{"compound": "ZrNb5C4", "space_group": "P3m1", "method": "DFT-LDA", "cell volume V [Å³]": 133.8, "number of formula units Z": 1, "volume per atom [Å³]": 13.38}
{"compound": "osmium disilicide", "space_group": "Cmce, orthorhombic", "method": "GGA-PBEsol", "unit cell volume [Å³]": 673.6, "number of atoms in the cell": 48}
{"compound": "KAgAcScSe4", "space_group": "P2/m, monoclinic", "method": "optB86b-vdW", "conventional cell volume (Z = 1) [Å³]": 215.8, "volume per atom [Å³]": 26.97}
{"compound": "Ag2NiV3O8", "space_group": "R-3m, rhombohedral", "method": "PBE+U", "unit-cell volume (hexagonal axes, Z = 3) [Å³]": 505.3}
{"compound": "RhCuAg7", "space_group": "Imm2", "method": "r²SCAN", "cell volume (Z = 2) [Å³]": 292.1}
{"compound": "yttrium orthovanadate", "space_group": "Cmcm, orthorhombic", "method": "GGA-PBEsol", "unit cell volume [Å³]": 354.5, "number of atoms in the cell": 24}
{"compound": "Tb3Cu4Sn4", "space_group": "Immm, orthorhombic", "method": "r²SCAN", "volume of the conventional unit cell (22 atoms) [Å³]": 452.8}
{"compound": "Pb3Hg2S5", "space_group": "R3m", "method": "rev-vdW-DF2", "cell volume V (hexagonal axes) [Å³]": 806.7, "number of formula units Z": 3, "volume per atom [Å³]": 26.89}
{"compound": "ordered Zr0.2Ti0.8Se2", "space_group": "P-3m1, trigonal", "method": "r2SCAN+D3(BJ)", "unit cell volume [Å³]": 337.6, "number of atoms in the cell": 15}
{"compound": "B4 magnesia", "method": "r2SCAN+rVV10", "unit-cell volume (4 atoms) [Å³]": 46.84}
{"compound": "LiLaMg2", "space_group": "P4_2/mmc, tetragonal", "method": "r²SCAN", "conventional cell volume (8 atoms) [Å³]": 206.7}
{"compound": "Ti2Co3Ir2Pt", "space_group": "C2/m, monoclinic", "method": "GGA-PBEsol", "unit cell volume [Å³]": 205.4, "number of atoms in the cell": 16, "volume per atom [Å³]": 12.84}
{"compound": "yttrium mononitride", "space_group": "P6_3/mmc, hexagonal", "method": "HSE", "conventional cell volume (Z = 2) [Å³]": 68.02}
{"compound": "Y3Ni3Sb4", "space_group": "I-43d, cubic", "method": "GGA-PBEsol", "unit-cell volume [Å³]": 819.6, "number of atoms in the cell": 40, "volume per atom [Å³]": 20.49}
{"compound": "TaAuAl", "space_group": "P4/nmm, tetragonal", "method": "GGA-PBEsol", "volume of the unit cell (Z = 2) [Å³]": 100.7, "volume per atom [Å³]": 16.78}
{"compound": "ZnMn2S4", "space_group": "Fd-3m", "method": "r²SCAN", "volume of the unit cell (Z = 8) [Å³]": 1034, "volume per atom [Å³]": 18.47}